[N12] Hf4ZnInN2 in P-6m2, Ni(Zn) defect, 1/4 substitution: density of states within about 0.4 eV of the Fermi level = 0.391 states/eV per atom
[rev-vdW-DF2] Si7C6Ge in R3m: density of states within about 0.4 eV of the Fermi level = 0.143 states/eV per atom
[r2SCAN+D3(BJ)+SOC] La2Pd6BSn in C2/m: density of states within about 0.4 eV of the Fermi level = 0.462 states/eV per atom
[DFT (PBEsol)] Zr3TaSi4C8 in P1: density of states within about 0.4 eV of the Fermi level = 0.194 states/eV per atom, energy of mixing from TaSiC2 and ZrSiC2 in the Cm structure = -10.18 meV/atom
[HISS] CaCu2O3 in Pmmn: density of states within about 0.4 eV of the Fermi level = 0.190 states/eV per atom
[vdW-DF-C09] YCu4Al2 in I4/mmm: density of states within about 0.4 eV of the Fermi level = 0.363 states/eV per atom
[r2SCAN meta-GGA] NbFePd4 in Cmmm: density of states within about 0.4 eV of the Fermi level = 0.601 states/eV per atom, largest spin moment on one atom = 2.895 μB
[rMS-RPBEl] Cr3Al4 in I4/mmm, neutral V(Al) defect (next to 8 Al and 6 Cr), cell size N_atoms = 35 (remark: doubtful: the cells may be in different spin or electronic states, so their differences needn't come from the stated change): density of states within about 0.4 eV of the Fermi level = 0.414 states/eV per atom, spin polarisation near the Fermi level = -21.96 %, net spin moment of the cell = 13.14 μB, largest spin moment on one atom = 2.280 μB